Compound; Symmetry; Method; Result
TaWMoAs3; R3; PBEsol+DMFT; electronic heat capacity coefficient γ 8.832 mJ/(mol K²)
Mo3In; Pm-3n; PBEsol+DMFT; electronic heat capacity coefficient γ 5.820 mJ/(mol K²)
CrK2CsCl8; P2/m; r2SCAN+U+rVV10; "energy above hull 79 meV/atom; states at Fermi level 0.53 per eV per atom; unenhanced Sommerfeld coefficient 14.9 mJ/(mol K²); density 2.90 g/cm³"
UMnLiS4; Imma; r2SCAN; "energy above hull 26 meV/atom; cohesive energy 4.60 eV/atom; states at Fermi level 0.12 per eV per atom; unenhanced Sommerfeld coefficient 1.96 mJ/(mol K²); density 4.61 g/cm³; formation energy with spin-orbit coupling -1.454 eV/atom"